Simulation summary

According to DFT (LDA), chromium dibromide (CrBr$_2$) (P4$_2$/mnm) has a total spin moment of 4.00 μB per formula unit.
At the DFT-PBEsol level, Y$_2$CoNiO$_6$ (P4mm) shows a magnetic moment per formula unit of 0.36 μB.
According to r²SCAN+rVV10, B$_2$SeS (P2/m) has a total spin moment of 0.00 μB per formula unit.
According to SCAN, LaCrAsS (P4/nmm) has a magnetic moment of 0.00 μB per formula unit.